DFT results

| Crystal | Space group | System | Functional | Relative volume variation [%] |
|---|---|---|---|---|
| BiAsSe3 | R3m | at 1 GPa | r2SCAN+D3(BJ) | -2.613 |
| CS2 | P42/mnm | at 6 GPa | HSE06+D3 | -37.65 |
| Ga4AlP5 | I-4m2 | at 4.5 GPa | r²SCAN | -4.494 |
| Pd5Pt4 | I4/mmm | at 2 GPa | r²SCAN | -0.896 |
| CsLiTeCl6 | P312 | at 2 GPa | r²SCAN | -10.45 |
| Hf3SrBa2O9 | P4/mmm | at 1.5 GPa | r²SCAN | -0.828 |
| Zr2SnSrO6 | R3 | at 4 GPa | HSE | -11.53 |
| 6R-TaSe2 | R3m | at 4.5 GPa | r2SCAN+D3(BJ) | -7.776 |